rSCAN gives TaP in #187 a unit cell volume of 31.56 Å³ and a number of formula units Z of 1.
MACE-MPA-0+D3(BJ) (machine-learned potential) gives GeSiO4 in #31 a unit cell volume of 104.8 Å³ and a number of formula units Z of 2.
r2SCAN gives Cs3YF6 in #139 a unit cell volume (Z = 2) of 506.0 Å³.
PBEsol predicts that CuGaAl in #216 has a unit cell volume of 186.0 Å³ and a number of atoms in the cell of 12.
WC predicts that ZrMnCoGe in #216 has a unit cell volume of 214.0 Å³ and a number of atoms in the cell of 16.
r2SCAN predicts that Cs2AgAu in #225 has a unit cell volume of 657.3 Å³ and a number of formula units Z of 4.
PBEsol gives CaPbHgO2Cl2 in #8 a unit cell volume of 284.6 Å³ and a number of formula units Z of 2.
r2SCAN gives Sn2Si3C3 in Pm a unit cell volume of 120.8 Å³, a number of formula units Z of 1 and a volume per atom of 15.09 Å³.